With DFT-r2SCAN, we obtain for Ti6RuSb2 (P-62m) an energy above hull of 92 meV/atom, a cohesive energy of 4.86 eV/atom, a states at Fermi level of 0.81 per eV per atom, an unenhanced Sommerfeld coefficient of 17.10 mJ/(mol K²), a density of 6.52 g/cm³ and a formation energy with spin-orbit coupling of -0.474 eV/atom.